Calculated properties

1. Eu₂Fe₁₅Ga₂B₃ (space group R-3m): PBE+U (remark: another spin order may be lower) magnetic moment 15.25 μB/formula unit
2. La₃Co₂Ga₃ (space group Cmcm): DFT (r2SCAN) total magnetic moment 0.00 μB/formula unit
3. NaAgCu₂O₄ (space group C2/m): r2SCAN+U magnetic moment per formula unit 0.00 μB
4. Ga8Si (space group P2221): DFT (r2SCAN) net magnetic moment 0.00 μB/formula unit
5. MgNi₂O₄ (space group I4₁/a): r2SCAN+U magnetic moment per formula unit 2.00 μB
6. La₅InTe₄ (space group I4/m): DFT (PBEsol) magnetic moment per formula unit 0.00 μB
7. CoNiTi₂O₆ (space group R3): DFT-LDA (remark: not the ground state) total spin moment 5.0 μB/formula unit
8. As₂Te₂S (space group R-3m): HSE06+D3 net moment per formula unit 0.00 μB
9. Tl₂U₃Se₆ (space group C2/m): r2SCAN+rVV10 magnetic moment 0.00 μB/formula unit
10. Y₃Au₇In₂ (space group P-3m1): DFT (r2SCAN) total magnetization 0.00 μB per formula unit
11. GdNiSi (space group I4₁md): PBEsol+SOC (remark: another spin order may be lower) magnetic moment 7.12 μB per formula unit
12. KMg₂Si₂ (space group I4/mmm): DFT (PBE) total magnetic moment per formula unit 0.00 μB
13. ZrMoRu₂ (space group Fm-3m): DFT (r2SCAN) magnetic moment per formula unit 1.38 μB
14. PaNiP (space group I4₁md): DFT (r2SCAN) magnetic moment per formula unit 0.00 μB
15. InSb₃F₁₈ (space group P-3c1): DFT (r2SCAN) net magnetic moment 0.00 μB/formula unit
16. VCrPt₆ (space group P-6m2): DFT (r2SCAN) (remark: doubtful: two programs disagree under PBEsol) total spin moment 3.76 μB/formula unit